| formula | space group | theory | result |
|---|---|---|---|
| Fe6PtGa | P4/mmm | PET-OMat-S (machine-learned potential) | volume of the conventional unit cell (8 atoms) 100.4 Å³; volume per atom 12.54 Å³ |
| TiZnAl | P-6m2 | r²SCAN | unit cell volume 45.99 Å³; number of formula units Z 1; volume per atom 15.33 Å³ |
| ZrTaGeSn | P3m1 | PET-MAD-S 1.6 (machine-learned potential) | unit-cell volume 335.0 Å³; number of atoms in the cell 16; volume per atom 20.94 Å³ |
| CaCuPt2O6 | C2/m | r2SCAN+U | conventional cell volume 266.8 Å³; number of formula units Z 2; volume per atom 13.34 Å³ |
| PtTaNbTe6 | Cm | rVV10 | conventional cell volume 510.7 Å³; number of formula units Z 2; volume per atom 28.37 Å³ |
| TlIn4Br5 | Immm | GGA-PBEsol | unit cell volume (Z = 2) 688.6 Å³ |
| TaNb5P6 | Amm2 | r²SCAN | unit-cell volume (24 atoms) 383.0 Å³ |
| pyrite-type PtSb2 | - | vdW-DF3-opt2 | volume of the unit cell (Z = 4) 277.2 Å³; volume per atom 23.10 Å³ |
| KLuYSbO6 | C2 | r²SCAN | cell volume V 1910 Å³; number of atoms in the cell 120 |
| LaMg9Al3 | C2/m | r²SCAN | volume of the conventional unit cell (Z = 2) 573.8 Å³; volume per atom 22.07 Å³ |
| GdCd5AlSn5Sb3As9 | P1 | HSEsol | unit cell volume (24 atoms) 680.4 Å³; volume per atom 28.35 Å³ |
| Zr2SnPtSe8 | P3m1 | HSE06+D3(BJ) | volume of the conventional unit cell 275.7 Å³; number of formula units Z 1 |